Cd1 Ni4 Sc1 (F-43m); r2SCAN meta-GGA; field gradient Vzz (Sc) 0.00 ×10²¹ V/m²; field gradient Vzz (Ni) -2.00 ×10²¹ V/m²; field gradient's asymmetry (Ni) 0.00; quadrupole coupling size (Ni) 7.83 MHz; highest NQR line (Ni) 3.91 MHz; field gradient Vzz (Cd) 0.00 ×10²¹ V/m²